DFT results

orthorhombic Al₄Ir₃Mn [No. 47] was studied in r²SCAN, where its resistivity–mean free path product along the worst axis equals 26.9 ×10⁻¹⁶ Ω m² and its spin polarization of the current equals -6 %.
LiYbBi [P63mc] was studied in r2SCAN+rVV10, where its resistivity–mean free path product along the worst axis equals 192 ×10⁻¹⁶ Ω m².
Within r²SCAN, orthorhombic Al₂Au₃Cu₂ [No. 71] is found to have a resistivity–mean free path product along the worst axis of 15.5 ×10⁻¹⁶ Ω m².
Within r²SCAN, LaNi2SnSb [P4/nmm] is found to have a resistivity–mean free path product along the worst axis of 25.0 ×10⁻¹⁶ Ω m².
Within r²SCAN, orthorhombic AgGeY₂ [No. 38] is found to have a resistivity–mean free path product along the worst axis of 48.4 ×10⁻¹⁶ Ω m².
tetragonal HgRu₄Sc₅ [No. 123] was studied in r²SCAN, where its resistivity–mean free path product along the worst axis equals 13.4 ×10⁻¹⁶ Ω m².
Within r²SCAN, Mg17AgAl11 [Cm] is found to have a resistivity–mean free path product along the worst axis of 21.2 ×10⁻¹⁶ Ω m².
Within r2SCAN+U, monoclinic Ge₂O₇PuYb [No. 5] is found to have a resistivity–mean free path product along the worst axis of 744 ×10⁻¹⁶ Ω m² and a spin polarization of the current of 100 %.